* ordered Rb0.5K1.5InBr3 (C2/m): r2SCAN+rVV10 shifted to the HSE06 gap zero-frequency electronic refractive index 1.84, high-frequency dielectric constant 3.39, real refractive index (589 nm) 1.91, birefringence Δn at long wavelengths 0.009, optical anisotropy Δn (589 nm) 0.011, Abbe coefficient 17